Computed values

- HfNb2Pt (P42/mmc): GGA-PBEsol unit cell volume (Z = 2) 140.4 Å³, volume per atom 17.55 Å³
- orthorhombic Au2TlKI4 (I222): WC volume of the conventional unit cell (Z = 2) 553.7 Å³, volume per atom 34.60 Å³
- rhombohedral WCr7O12 (R-3): r2SCAN+U unit-cell volume (hexagonal axes) 1199 Å³, number of formula units Z 6
- orthorhombic Ga2Ni3CoMn3Li2Ge (Imm2): r²SCAN conventional cell volume 290.6 Å³, number of formula units Z 2